Computed values

YPdGa (space group Pnma) / DFT (r2SCAN) / rms displacement u$_{rms}$ of Y along [100] at T = 298 K: 0.091 angstrom / u$_{rms}$(Y) along b at 298 K: 0.096 angstrom / root-mean-square displacement of yttrium along the c axis at 298 K: 0.094 angstrom / rms displacement u$_{rms}$ of Pd along [100] at T = 298 K: 0.108 angstrom / u$_{rms}$(Pd) along b at 298 K: 0.086 angstrom / root-mean-square displacement of palladium along the c axis at 298 K: 0.093 angstrom
ZrNI on WSSe / r2SCAN+rVV10 with HSE06 band edges / conduction-band offset (ZrNI minus WSSe): -0.903 eV
C$_{15}$H$_8$ClNO$_2$ (space group #2) / r2SCAN+rVV10 / Bader partial charge averaged over C sites: 0.22 e / Bader partial charge averaged over H sites: 0.08 e / Bader partial charge averaged over O sites: -1.19 e / Bader partial charge averaged over N sites: -1.34 e / Bader partial charge averaged over Cl sites: -0.26 e
Co$_2$AsTe$_2$, two-dimensional (2D) nanosheet, 2L, parallel, top-layer Te over bottom-layer Co / HISS+SOC / near-Fermi-level density of states (DOS, window half-width ≈ 0.2 eV): 0.156 states/eV per atom
F-43m AlAs(110) on C2/m Y2Si2O7(110) / r2SCAN+rVV10 / work of separation: 0.857 J/m² / minimum distance across the interface d$_{min}$: 1.86 angstrom / interface dipole potential step ΔV: 1.28 eV
B2 TiRu (space group Pm-3m), Na substituting for Ti, 3.7% Na / hybrid DFT (HSE06) / near-Fermi-level density of states (DOS, window half-width ≈ 0.4 eV): 0.174 states/eV per atom
ZrSe3 (space group Cmcm), (110) surface, ending in Se over Se and Zr / r2SCAN+rVV10 / γ$_{surf}$: 0.37 J/m²
C$_{10}$H$_{16}$N$_2$O$_8$ (space group #2) / r2SCAN+rVV10 / C 2p electron count per atom (filled states): 2.5 / band center ε_2p − E$_{VBM}$ of occupied C states: -4.77 eV / H 1s electron count per atom (filled states): 0.6 / band center ε_1s − E$_{VBM}$ of occupied H states: -5.73 eV / O 2p electron count per atom (filled states): 4.7 / band center ε_2p − E$_{VBM}$ of occupied O states: -2.76 eV
Ni$_4$CuN (space group #15) / DFT (r2SCAN) / plasma frequency: 2.85 eV / square root of the mean-square Fermi velocity: 2.39 ×10⁵ m/s / ρ$_{0λ}$ product: 15.1 ×10⁻¹⁶ Ω m² / smallest intraband plasma frequency: 2.42 eV / max. plasma freq.: 3.31 eV / electrical resistivity times electron mean free path (ρ·λ) for transport along the best axis: 11.5 ×10⁻¹⁶ Ω m²
K$_2$PdF$_6$ (space group #164) / GW (G₀W₀@r2SCAN) / calculated band gap E$_g$: 6.24 eV
Sr$_2$Cu$_2$SbP (space group #187) / hybrid DFT (HSE06) / calculated smallest direct band-gap energy E$_g$,dir: 0.48 eV / calculated band gap with SOC: 0.00 eV
BaCu$_2$O$_4$ (space group #88) / DFT (r2SCAN) / density-of-states mass of conduction electrons: 24 m_0 / N$_C$ (300 K): 2.9e+21 cm^-3 / splitting between the lowest and second-lowest conduction bands: 0.00 eV / effective mass (holes): 7.3 m_0 / valence-band density-of-states effective mass: 21 m_0 / 300 K effective density of valence-band states N$_V$: 2.4e+21 cm^-3
CeRu₄B₄ (space group I4₁/acd, #142) / DFT (r2SCAN) / Re ε$_r$ at 633 nm wavelength: 5.3 / ε″(633 nm): 32
PdTe$_2$ deposited on AlN(0001) / r2SCAN with HSE06 band edges (remark: this method failed its lab check) / Schottky barrier to the conduction band: 2.21 eV / Schottky barrier to the valence band: 3.40 eV
Sc$_2$IrPt$_3$Ge$_4$ (space group #115) / DFT (r2SCAN) / modulus of rigidity (G): 41.9 GPa / Young modulus: 116 GPa / Poisson coefficient: 0.38 / crystal density: 11.1 g/cm^3 / hydrostatic bulk modulus: 158 GPa / universal anisotropy index A^U: 1.0
Ag$_3$ReBr$_2$Cl$_6$ (space group #12) / r2SCAN+rVV10 / N(E$_F$) with SOC: 0.32 per eV per atom
Zr$_{32}$C$_{31}$ (space group #221) / DFT (r2SCAN) / imaginary part of the interband dielectric function averaged over 800–2500 nm: 26.4 / average C$_{abs}$/V of a small sphere in water (λ = 700–1350 nm): 6.2 μm² per μm³ / average C$_{abs}$/V of a small sphere in water (λ = 400–700 nm): 15.5 μm² per μm³
CoCu$_{14}$Al (space group #38) / DFT (r2SCAN) / total magnetic moment per atom: 0.00 μ_B/atom
melt-quenched amorphous Ge-Te-Se-Sb (28 at.% Te, 25 at.% Se and 19 at.% Sb, balance Ge) / r2SCAN+rVV10 (remark: a learned potential made the glass; this method failed its lab check; its conductivities tend to be low) / thermal conductivity at 600 K from Allen-Feldman theory: 0.164 W/(m·K)
C2/m Hf2Te(001) on P21/c Pd7Se2(001) / r2SCAN+rVV10 / work of separation: 2.01 J/m² / minimum distance across the interface d$_{min}$: 2.55 angstrom / contact potential difference (CPD): -1.45 eV
rutile SnO$_2$ (space group #136), N incorporated on the O sublattice (N$_{O}$) / hybrid DFT (HSE06) (remark: further charges may be stable) / (−/0) CTL above the VBM: 2.50 eV / (−/0) CTL below the CBM: 0.34 eV
K2Mg2PBi (space group P4mm) / PET-MAD-S 1.6 (machine-learned potential) / min. optical phonon freq. at Γ (imag. as negative): 83.12 cm⁻¹ / average κ$_L$ at room temperature: 2.561 W/(m·K) / 300 K lattice thermal conductivity (LTC) transverse to the c axis: 3.250 W/(m·K) / phonon thermal conductivity along the c-axis at room temperature: 1.183 W/(m·K) / isotopically pure lattice thermal conductivity κ$_{pure}$ at room temperature, averaged over x, y and z: 2.582 W/(m·K)
Sr7Ge3N2 (space group Cmmm) / DFT (r2SCAN) / ratio of absorption cross-section to particle volume for a small sphere suspended in water at wavelengths of 400 to 700 nm: 14 μm²/μm³ / ratio of absorption cross-section to particle volume for a small sphere suspended in water at wavelengths of 700 to 1350 nm: 3.6 μm²/μm³
monoclinic HfO2 (space group P21/c), interstitial Ar, in the growth that favours it most / r2SCAN with HSE06 band edges / E$_{form}$ (E$_F$ at midgap): 6.76 eV
Ba$_2$Ir$_2$Si$_2$B (space group #12) / DFT (r2SCAN) / heat of formation: -0.76 eV per atom
InNb$_6$S$_8$ (space group #147) / DFT (r2SCAN) / 15 component of the elastic stiffness tensor in Voigt notation: -0.3 GPa
Fe$_8$Co$_2$Pd$_4$CuNi (space group #139) / MACE-MPA-0 (machine-learned potential) / heat of formation: 0.02 eV per atom
RbSnCl3 (space group P21/m), (100) surface, 11.0 Å film / DFT (r2SCAN) / γ$_{surf}$: 0.13 J/m²
Li$_5$MnO$_4$ (space group #2) / r2SCAN+U / mean-field estimate of the ordering temperature: 38 K / paramagnetic Curie–Weiss temperature: -43 K
Cs$_3$InI$_4$ (space group #65) / r2SCAN+rVV10 / electron effective mass: 0.65 m_0
SrGa$_2$SiO$_6$ (space group #15), valence-band holes / HSE06 with spin–orbit coupling / maximum PF/τ at room temperature: 6.2 ×10¹⁰ W/(m K² s) / maximum PF/τ at 600 K: 11 ×10¹⁰ W/(m K² s) / maximum PF/τ at 900 K: 13 ×10¹⁰ W/(m K² s)
RhPd$_2$Sb$_4$ (space group #12) / DFT (r2SCAN) / ε$_2$^inter(3 eV): 14 / ε$_2$^inter(5 eV): 6.4